Simulation summary

compound, space group, case, method, remark, result
orthorhombic ordered Hg₀.₅Zn₀.₅Se, Pna2₁, hole carriers, r2SCAN + spin-orbit coupling, "The undoped crystal's own electrons and holes change the coefficient by 10 μV/K or more up to 10¹⁸ per cm³ at 600 K and up to 10¹⁹ at 900 K, and the second set's often at heavier doping and lower temperature too. Those values, of which some even have their sign reversed, hang on the gap, and on giving electrons and holes the same relaxation time. r2SCAN usually makes a gap too narrow. HSE06 gives these bands a gap of 0.97 eV", "Seebeck coefficient (1e+18 cm⁻³ doping, 300 K) 464 μV/K; Seebeck coefficient (1e+19 cm⁻³ doping, 300 K) 278 μV/K; Seebeck coefficient (1e+20 cm⁻³ doping, 300 K) 128 μV/K; Seebeck coefficient (1e+21 cm⁻³ doping, 300 K) 44 μV/K"
Sc3Ni2Ga9, Immm, -, r2SCAN meta-GGA, -, 3d-projected local density of states at the Fermi level per eV per scandium atom 0.73; 3d-projected local density of states at the Fermi level per eV per nickel atom 0.35; 4s-projected local density of states at the Fermi level per eV per gallium atom 0.033; 4p-projected local density of states at the Fermi level per eV per gallium atom 0.15
Co4Ni7Rh, P-1, -, r2SCAN meta-GGA, -, 3d orbital population per Co atom (occupied states) 7.7; centroid of the occupied Co 3d PDOS (EF = 0) -2.97 eV; 3d orbital population per Ni atom (occupied states) 8.8; centroid of the occupied Ni 3d PDOS (EF = 0) -2.36 eV; 4d orbital population per Rh atom (occupied states) 8.4; centroid of the occupied Rh 4d PDOS (EF = 0) -3.35 eV
hexagonal Pd₂AsTe, P6̄m2, -, r2SCAN meta-GGA, -, L* (CIELAB colour) 87; color coordinate a* -2; color parameter b* 5; chroma (C*ab) 6
Ag2BeSnS4, "I-4, No. 82", "Tm atom occupying an Ag lattice site, Wyck. 2c, x/a = 0, y/b = 0.5, z/c = 0.25", r2SCAN with HSE06 band edges, -, number of unpaired non-4f electrons (q = +2) 0.00; number of unpaired non-4f electrons (q = +1) 1; number of unpaired non-4f electrons (q = 0) 0.00
hexagonal NdTbH₂I₄, P6̄m2, -, r2SCAN+rVV10, -, formation energy from the elements -1.4 eV/atom
orthorhombic ReIr (011) surface, Pmma, -, r2SCAN meta-GGA, -, workfunction 5.0 eV
monoclinic LaBiSe₃, P2₁/m, -, r2SCAN+rVV10, -, E above hull 43 meV atom⁻¹; atomization energy per atom 4.33 eV/atom; mass per unit volume 6.64 g/cc; ΔEf with SOC -1.297 eV/atom
cubic BeS(110) covered by hexagonal MnAs(101̄1), -, -, r2SCAN+rVV10, -, shortest distance across the interface 2.39 Å; dipole-induced potential shift at the interface -0.90 eV
hexagonal KTl, P6₃/mmc, -, r2SCAN meta-GGA, -, average Bader volume of K 26.9 Å^3; average Bader volume of Tl 51.3 Å^3
hexagonal Y₃Ni₁₃B₂, P6/mmm, -, r2SCAN meta-GGA, -, max. atomic-sphere spin moment ms 0.49 μB
tetragonal K₃GeF₇, P4/mbm, -, r2SCAN meta-GGA, -, CBM effective mass 0.67 m_0
monoclinic CsO₂, C2/m, -, r2SCAN meta-GGA, -, me* (DOS) 2.0 m_0; effective density of states in the conduction band at 300 K 7.1e+19 per cm³; energy separation to the next conduction band of the same spin 4.69 eV; energy separation to the opposite-spin conduction band minimum 3.40 eV; hole effective mass 5.2 m_0; valence band DOS mass 4.2 m_0
glassy Sn₀.₆₇In₀.₂₂Si₀.₁₁O₁.₈₉, -, -, r2SCAN+rVV10, a learned potential made the glass, mass density ρm 6.235 g/cc; elastic modulus (E) 116 GPa; mean cation coordination number 5.64; mean nearest-neighbour bond distance 2.056 Å; formation energy -1.88 eV/atom
tetragonal FeCo₃Ga₄, P4/mmm, -, r2SCAN meta-GGA, -, shortest Co–Ga bond length 2.47 Å; shortest Fe–Ga bond length 2.57 Å
orthorhombic La₆Ag₅Al, Cmmm, -, r2SCAN meta-GGA, -, 5d-projected local density of states at the Fermi level per eV per lanthanum atom 1.16; 4f-projected local density of states at the Fermi level per eV per lanthanum atom 0.11; 4d-projected local density of states at the Fermi level per eV per silver atom 0.076; 3p-projected local density of states at the Fermi level per eV per aluminum atom 0.40
tetragonal ordered CuIn₀.₅Ga₀.₅S₂, I4̄, -, r2SCAN meta-GGA, -, formation energy from the elements -0.7 eV/atom
monoclinic Sc₂Fe₂Si₂C, C2/m, -, r2SCAN meta-GGA, -, elastic shear modulus 89.9 GPa; elastic modulus (E) 225 GPa; Poisson's ratio ν 0.25; mass per unit volume 4.71 g/cc; bulk modulus B 151 GPa; universal anisotropy index A^U 0.36
monoclinic P₂S₇, P2₁/c, "arsenic atom occupying a sulfur lattice site (As(S)), on the 4e position, fractional coordinates 0.4, 0.74, 0.66", r2SCAN+rVV10 with HSE06 band edges, -, no. of unpaired e⁻ (charge +1) 0.00; no. of unpaired e⁻ (charge 0) 1; no. of unpaired e⁻ (charge -1) 0.00
GeSe on phosphorene, -, -, r2SCAN+rVV10, -, Eb 20.95 meV/Å²; interlayer distance 3.336 Å; interface dipole (ID) -0.047 eV
triclinic C₁₇H₃₈N₄O₃, P1, -, r2SCAN+rVV10, -, B/G ratio 2.12; longitudinal sound velocity 3.44 km s⁻¹; shear-wave speed cs 1.85 km s⁻¹; mean sound speed 2.06 km s⁻¹; T_Debye 310 K; glass limit of κ_lat 1.0 W m⁻¹ K⁻¹
Ru2Te3Se, Pm, -, r2SCAN+rVV10, -, L* (CIELAB colour) 74; color coordinate a* 1; color parameter b* 0.00; chroma (C*ab) 1
Cd₀.₇₅Sn₀.₂₅Se, P6₃mc, random solid solution, r2SCAN+rVV10, "The cell didn't keep the structure that is given, since its atoms moved up to 1.1 Å from their sites, so its values are those of a distorted form", mixing enthalpy ΔH_mix 24.7 meV atom⁻¹; Ω (regular solution model) 0.264 eV per shared site; mass per unit volume 5.56 g/cc; V/V_Vegard − 1 -3.0 %
ZnAlAsSe, R3m, electrons, HSE06 + spin-orbit coupling, -, peak relaxation-time-normalized power factor at 300 K 6.2 ×10¹⁰ W/(m K² s); peak relaxation-time-normalized power factor at 600 K 23 ×10¹⁰ W/(m K² s); peak relaxation-time-normalized power factor at 900 K 50 ×10¹⁰ W/(m K² s)
langasite-type Ba₃Zn₃(TeO₆)(PO₄)₂, -, -, r2SCAN meta-GGA, -, magnetization M 0.0 μ_B/atom
monoclinic ordered Ga₀.₂₅Al₀.₇₅N, Pm, silicon atom occupying a nitrogen lattice site (Si(N)), "r2SCAN, against HSE06's band edges", -, photon energy ħω_max at the maximum of the defect emission band 1.47 eV; classical capture barrier height in the configuration coordinate diagram 0.90 eV
orthorhombic Cs₂TeS₂, Cmc2₁, -, r2SCAN+rVV10 shifted to the HSE06 gap, -, theoretical excess of the optical onset over the energy gap 0.06 eV; photon energy at which the direct absorption coefficient reaches 10 μm⁻¹ 2.65 eV; direct contribution to the absorption coefficient at 589 nm 0.00 per μm; ideal solar cell efficiency for a 0.5 μm thick absorber with direct absorption only 18.6 %
tetragonal Ag₂BeSiS₄, I4̄, lithium atom occupying a beryllium lattice site (Li(Be)), r2SCAN with HSE06 band edges, -, E(−/0) - E_VBM 0.21 eV; E_CBM - E(−/0) 3.17 eV
cubic LiTaIrAl, F4̄3m, -, r2SCAN meta-GGA, -, CBM effective mass 0.36 m_0
trigonal ordered Ba₀.₅Sr₀.₅CuAs, P3̄m1, -, r2SCAN meta-GGA, -, DOS(EF) 0.061 per eV per atom
KPd6TiS8, Pm-3, -, r2SCAN meta-GGA, -, magnetization M 0.0 μ_B/atom
cubic LaCo₃Cr₄O₁₂, Im3̄, -, r2SCAN+U, -, 5d orbital population per La atom (occupied states) 1.2; VBM-referenced center of mass of the occupied La 5d partial DOS -3.98 eV; 4f orbital population per La atom (occupied states) 0.2; VBM-referenced center of mass of the occupied La 4f partial DOS -2.74 eV; 3d orbital population per Co atom (occupied states) 7.1; VBM-referenced center of mass of the occupied Co 3d partial DOS -3.56 eV